First-principles data

DFT (r2SCAN) gives BaPdAuGa₂ in P4/nmm, #129 a unit cell volume of 220.3 Å³ and a number of atoms in the cell of 10.
DFT (r2SCAN) predicts that BeInAlSe₃S in P1, #1 has a volume of the conventional unit cell of 164.1 Å³, a number of formula units Z of 1 and a volume per atom of 23.44 Å³.
MACE-MPA-0 (machine-learned potential) predicts that Tl₂CdSe₂O₆ in R3̄m, #166 has a unit cell volume (hexagonal axes) of 591.2 Å³, a number of atoms in the cell of 33 and a volume per atom of 17.92 Å³.
MACE-MPA-0 (machine-learned potential) predicts that MgCdZn2S4 in P3m1 has a volume of the unit cell (8 atoms) of 179.3 Å³ and a volume per atom of 22.42 Å³.
r²SCAN+rVV10 predicts that K₂Ag(HF₂)I₂ in C222₁, #20 has a conventional cell volume of 765.8 Å³, a number of formula units Z of 4 and a volume per atom of 23.93 Å³.
DFT-PBEsol predicts that TiGeO₄ in R3̄m, #166 has a volume of the conventional unit cell (hexagonal axes) of 813.7 Å³ and a number of formula units Z of 6.
MACE-MPA-0 (machine-learned potential) predicts that YAu₂Tl in Fm3̄m, #225 has a unit cell volume (Z = 4) of 359.4 Å³.
r²SCAN+U predicts that AgWO₄ in P1̄, #2 has a conventional cell volume of 153.6 Å³, a number of atoms in the cell of 12 and a volume per atom of 12.80 Å³.
r²SCAN+rVV10 predicts that V3MoS8 in Cm has a unit cell volume (Z = 2) of 421.4 Å³.
DFT (r2SCAN) gives GdNiGe₃ in Cmmm, #65 a cell volume V (20 atoms) of 361.4 Å³ and a volume per atom of 18.07 Å³.
DFT (r2SCAN) predicts that Rb₂BaPt₂(CN)₈ in P4/mmm, #123 has a volume of the unit cell of 426.1 Å³ and a number of formula units Z of 1.
DFT (LDA) predicts that MgGa₅ in R32, #155 has a unit-cell volume (hexagonal axes, 18 atoms) of 320.9 Å³.
DFT (r2SCAN) gives Ba₃BeO₃(O₂) in Pmma, #51 a cell volume V of 312.1 Å³, a number of atoms in the cell of 18 and a volume per atom of 17.34 Å³.
r²SCAN+rVV10 predicts that NiWS₄ in Ibam, #72 has a unit cell volume of 587.8 Å³ and a number of atoms in the cell of 24.
DFT (r2SCAN) gives KNaTiGeO₅ in P4/nmm, #129 a volume of the conventional unit cell of 494.3 Å³ and a number of atoms in the cell of 36.
DFT (r2SCAN) gives Sc4S in R-3m a unit cell volume (hexagonal axes) of 342.5 Å³ and a number of formula units Z of 3.
DFT-PBEsol predicts that SrZn₅ in P6/mmm, #191 has a unit cell volume of 106.5 Å³, a number of atoms in the cell of 6 and a volume per atom of 17.75 Å³.
DFT (r2SCAN) gives pyrite-type PtN₂ a unit cell volume (12 atoms) of 112.0 Å³ and a volume per atom of 9.334 Å³.
r²SCAN+rVV10 gives antifluorite Na₂O a conventional cell volume of 164.3 Å³ and a number of atoms in the cell of 12.
DFT (r2SCAN) gives Si₄GeC₃ in P4̄3m, #215 a unit cell volume (Z = 1) of 101.2 Å³.
TM gives CsRbV₂As₄ in F4̄3m, #216 a cell volume V of 1150 Å³, a number of formula units Z of 4 and a volume per atom of 35.93 Å³.
DFT-PBEsol predicts that Mg₃BAsO₃ in P6₃/mmc, #194 has a unit cell volume (Z = 2) of 215.6 Å³ and a volume per atom of 13.47 Å³.
r²SCAN+rVV10 predicts that ClO₂F in P2₁/c, #14 has a unit-cell volume of 241.3 Å³, a number of atoms in the cell of 16 and a volume per atom of 15.08 Å³.
DFT (r2SCAN) predicts that Au₃NbTe₄ in P4̄3m, #215 has a volume of the conventional unit cell (Z = 1) of 247.6 Å³.